Computed values

Crystal; Functional; Interfacial energy per unit area (γ_int) [J/m²]
α-Ga₂O₃ (0001) covered by VIr; r2SCAN; 2.11
BeTe (110) covered by W; r2SCAN; 2.22
ZnO (0001) covered by Zr₃Au; r2SCAN; -4.73
Si (111) covered by ScGa₂; r2SCAN; 0.30
Ni3Ge on ZnO(10-10); r2SCAN; 1.55
Si (001) covered by Ti₅Si₃, with segregated In; r2SCAN; 1.05
VNi2Ga on AlGaN2(0001); r2SCAN; 1.77
Ge (001) covered by PtSb; r2SCAN; 0.46